Calculated properties

HSEsol run on Ti3RuPd4 (space group No. 123) finished: unit cell volume = 116.3 Å³, number of formula units Z = 1
r2SCAN run on Mg2Zn5CdO8 (space group No. 6) finished: unit-cell volume = 197.7 Å³, number of formula units Z = 1
r2SCAN run on Nb5Ru3 (space group Cmmm) finished: volume of the unit cell = 259.2 Å³, number of atoms in the cell = 16
rVV10 run on clausthalite (lead(II) selenide) finished: cell volume = 244.0 Å³, number of formula units Z = 4
PET-OMAD-S (machine-learned potential) run on InAlBi2 (space group No. 115) finished: volume of the unit cell = 279.1 Å³, number of atoms in the cell = 8
PBEsol run on KAlS2 (space group No. 166) finished: volume of the conventional unit cell (hexagonal axes) = 241.7 Å³, number of formula units Z = 3
PBE run on BaY2In3 (space group No. 123) finished: cell volume V (Z = 1) = 181.7 Å³
LDA run on MgCdSSe (space group P4/mmm) finished: unit cell volume = 78.65 Å³, number of atoms in the cell = 4
HSE06 run on SnGe3O8 (space group No. 71) finished: unit-cell volume = 239.3 Å³, number of formula units Z = 2
r2SCAN+U run on K2Mg3O4 (space group No. 72) finished: volume of the unit cell = 551.2 Å³, number of formula units Z = 4, volume per atom = 15.31 Å³
SevenNet-0 (machine-learned potential) run on YTeF (space group P63/mmc) finished: cell volume V (12 atoms) = 298.3 Å³
MACE-MPA-0 (machine-learned potential) run on CoPdPAs (space group No. 25) (remark: doubtful: it relaxed to a cell whose proportions differ from the given one's by over 8%) finished: volume of the unit cell = 119.3 Å³, number of atoms in the cell = 8